1. K2TiOSe2 (No. 12): r2SCAN+rVV10 absolute value of eQV_zz/h at the oxygen nucleus 0.555 MHz, highest O NQR frequency 0.152 MHz